Computed values

[DFT (r2SCAN)] ordered AgAlSe₁.₅S₀.₅ (#5): largest component of the Pockels tensor = 2.40 pm/V, (n³r)_max = 34.7 pm/V, highest n³r normalized by the relative permittivity in the field direction = 4.12 pm/V
[DFT (r2SCAN)] Mn3FeSi4 (R3): compression modulus = 191 GPa
[r²SCAN+rVV10] trigonal La₂O₃(0001) grown on ZnCN₂(110): ideal work of separation = 0.80 J/m², shortest film–substrate distance = 1.95 Å, interface dipole = -0.73 eV
[r²SCAN with HSE06 band edges] NdB3O6 (C2/c), O vacancy, site 8f at 0.11 0.11 0.71, in the growth that favours it most: formation energy ΔE_f with the Fermi level at the center of the bandgap = 1.80 eV
[DFT (r2SCAN)] EuInN (P4/nmm): density of states at the Fermi energy = 0.78 per eV per atom
[r²SCAN+rVV10 shifted to the HSE06 gap] C₁₅H₁₁N₅O (#2): long-wavelength refractive index = 1.89, ε_∞ = 3.57, index of refraction n for 589 nm light = 1.98, Δn(λ → ∞) = 0.428, optical anisotropy Δn (589 nm) = 0.546, Abbe no. = 9.6
[DFT (r2SCAN)] SrLaGa₃O₇ (#35) (remark: signs depend on the cell's orientation): Pockels tensor component r51 = -0.82 pm/V, Pockels tensor component r42 = 0.41 pm/V, Pockels tensor component r33 = 0.40 pm/V, Pockels tensor component r13 = 0.26 pm/V, Pockels tensor component r23 = 0.05 pm/V
[r²SCAN+rVV10] orthorhombic perovskite HoGaO₃: mass per unit volume = 8.74 g/cm^3, energy relative to competing phases = 12 meV atom⁻¹
[DFT (r2SCAN)] Ag₂GaAl₂ (#164): ε′(633 nm) = -38, imaginary permittivity ε″ at 633 nm = 25
[DFT (r2SCAN)] BiHfTaO₆ (#163): bulk/shear modulus ratio = 2.14, compressional wave velocity = 5.21 km s⁻¹, v_t = 2.79 km s⁻¹, mean sound velocity v_m = 3.12 km s⁻¹, θ_D = 388 K, κ_min = 1.0 W/(m·K)
[r²SCAN shifted to the HSE06 gap] K₃SmF₆ (#14): long-wavelength refractive index = 1.40, ε_∞ = 1.97, index of refraction n for 589 nm light = 1.41, Δn(λ → ∞) = 0.007, optical anisotropy Δn (589 nm) = 0.007, Abbe no. = 94
[DFT (r2SCAN)] La₂CuGa (#38): phonon-limited resistivity at 300 K along the most conductive direction (r2SCAN) = 74.58 μΩ·cm, maximum-to-minimum directional resistivity ratio from the r²SCAN functional = 1.34, Ziman resistivity ρ_e-ph at T = 77 K (r²SCAN) = 17.97 μΩ·cm, temperature coefficient of resistivity (TCR) due to electron-phonon scattering at 300 K, calculated with r2SCAN = 0.342 % per K, r2SCAN Drude scattering time τ at 300 K = 8.6 fs, ħω_p (r²SCAN) = 2.63 eV